When LiBaFeTe3 (Cmcm) is calculated with DFT (r2SCAN), the formation energy is -1.0 eV per atom. When ordered Mg$_{0.5}$Cd$_{0.5}$Te (P$\bar{4}$m2, tetragonal) is calculated with PBEsol+D3(BJ), the calculated E$_g$^dir is 1.575 eV. When GeF$_2$ (P2$_1$2$_1$2$_1$, orthorhombic) is calculated with DFT (r2SCAN), the formation energy is -2.2 eV per atom. As measured, it has a formation enthalpy of -157.35 kcal/mol (298 K). When Pb$_5$Bi$_2$O$_4$F$_8$ (Imm2, orthorhombic) is calculated with r²SCAN+rVV10, the total (electronic + ionic) dielectric constant is 37.